Simulation summary

According to DFT-PBEsol, Ba2LaNbO6(010) surface (space group C2/m) (t_film = 12.1 Å) has a surface ionization energy of 5.02 eV.
According to DFT (r2SCAN), the (010) surface of Ba2TiO4 (space group P21/c) has a surface ionization energy of 4.56 eV.
At the WC level, Li4NH(001) surface (space group I4_1/a) (t_film = 9.8 Å) shows a surface ionization energy of 2.39 eV.
According to DFT (r2SCAN), AlOF(100) surface (space group P2_1/c) has a surface ionization energy of 10.48 eV.
At the rev-vdW-DF2 level, the (001) surface of LiSnOBr (space group P21/m) shows a surface ionization energy of 5.97 eV.
At the DFT-PBEsol level, ordered Cs0.5Rb0.5H(11-20) surface (space group R-3m) (t_film = 8.6 Å) shows a surface ionization energy of 3.00 eV.
At the DFT-PBEsol level, Cd2SnO4(010) surface (space group Pbam) (t_film = 10.0 Å) shows a surface ionization energy of 5.96 eV.
At the DFT (LDA) level, an isolated sheet of BiSbSe2Te shows an ionization energy of 5.70 eV.
According to DFT (LDA), a (010)-oriented film of SiO2 (around 9 angstroms thick, outermost oxygen swapped out for sulfur) has an ionization energy of 6.26 eV.
According to rSCAN, the (010) surface of Cd3ZnSe2Te2 (space group Cm) (8.9 Å film) has a surface ionization energy of 5.81 eV.
At the vdW-DF-cx level, an isolated sheet of MgI2 (in-plane uniaxial ε = -1.6%, ⊥ shortest lattice translation) shows an ionization energy of 6.15 eV.
At the PBE0@PBE level, the (001) surface of LiAlO2 (space group P41212) (14.1 Å film) shows a surface ionization energy of 8.06 eV.